With r2SCAN, we obtain for orthorhombic N$_3$PSi (Pmn2$_1$) a cell volume of 222.8 Å³ and a number of formula units Z of 4.
With WC, we obtain for monoclinic S$_4$SeZn$_5$ (Cm) a unit cell volume of 404.2 Å³ and a number of formula units Z of 2.
Calculations on Ba2ZrTiN4 (P4mm) with MACE-MPA-0 (machine-learned potential) yield a cell volume of 140.9 Å³, a number of atoms in the cell of 8 and a volume per atom of 17.61 Å³.
With HSE06+D3, we obtain for monoclinic C$_4$H$_6$N$_6$O$_3$ (C2/c) a volume of the conventional unit cell (Z = 4) of 734.4 Å³.
Calculations on trigonal AlKO$_2$ (P-3m1) with r2SCAN yield a conventional cell volume (4 atoms) of 44.91 Å³.
Calculations on monoclinic K$_2$MgSe$_4$Zn$_2$ (C2/m) with PBEsol yield a volume of the conventional unit cell (18 atoms) of 440.6 Å³ and a volume per atom of 24.48 Å³.
With PBEsol, we obtain for TiZn2Ir (P4/mmm) a unit cell volume (Z = 1) of 56.48 Å³.
Calculations on monoclinic AgCl$_6$Fe (P2$_1$/m) with r2SCAN+U+rVV10 yield a volume of the unit cell (Z = 2) of 366.7 Å³.
With SCAN, we obtain for orthorhombic AuCdCsS$_2$ (Cmme) a unit-cell volume of 569.6 Å³ and a number of formula units Z of 4.
Calculations on monoclinic In$_4$SSe$_5$ (Cm) with HSE06+D3(BJ) yield a conventional cell volume of 483.5 Å³ and a number of formula units Z of 2.
With optB88-vdW, we obtain for tetragonal BaTiO3 (P4mm) a cell volume V (Z = 1) of 65.98 Å³.
With SevenNet-l3i5 (machine-learned potential), we obtain for cotunnite-type O$_2$Th a volume of the unit cell (Z = 4) of 167.7 Å³ and a volume per atom of 13.97 Å³.